Calculated properties

Within DFT-PBEsol, the (010) surface of CoB in Cmcm (3.6 Å film) is found to have a specific surface energy of 2.91 J/m².
The (110) surface of cubic intermetallic LiY2Ru in Fm-3m, cubic was studied in r²SCAN+rVV10, where its specific surface energy equals 1.41 J/m².
Within DFT-PBE, the (110) surface of orthorhombic intermetallic TiPt in Cmcm, orthorhombic is found to have a specific surface energy of 1.84 J/m².
The (001) surface of orthorhombic barium thorium silicide (BaTh3Si4) in Pmmn, orthorhombic was studied in DFT-PBE, where its specific surface energy equals 0.16 J/m².
Within DFT-PBE, the (100) surface of tetragonal cadmium mercury telluride (CdHg4Te5) in I-4m2, tetragonal (7.1 Å thick) is found to have a specific surface energy of 0.15 J/m².
Within SevenNet-0 (machine-learned potential), the (100) surface of tetragonal thallium cadmium tin telluride (Tl2CdSnTe4) in I-42m, tetragonal (8.7 Å thick) is found to have a specific surface energy of 0.05 J/m².
The (10-10) surface of Mg2Sn in P-62m (9.7 Å film) was studied in DFT (LDA), where its specific surface energy equals 0.66 J/m².
The (201) surface of orthorhombic palladium platinum germanide (PdPtGe) in Pnma, orthorhombic was studied in DFT-r2SCAN, where its specific surface energy equals 1.03 J/m².
The (001) surface of alpha-cristobalite SiO2 (5.2 Å thick) was studied in DFT-PBE (remark: doubtful: it includes the strain energy of another functional's geometry), where its specific surface energy equals 2.06 J/m². When SiO2 (phase not stated) is measured, the mean surface energy is 0.287 J/m².
Within SevenNet-0 (machine-learned potential), the (110) surface of KF in Fm-3m (5.6 Å film) is found to have a specific surface energy of 0.44 J/m².
The (11-20) surface of trigonal NiTeSe in P3m1, trigonal (5.6 Å thick) was studied in DFT-PBEsol, where its specific surface energy equals 0.77 J/m².
Within r²SCAN+rVV10, the (001) surface of monoclinic Dy(OH)2Cl in P2_1/m, monoclinic is found to have a specific surface energy of 0.43 J/m².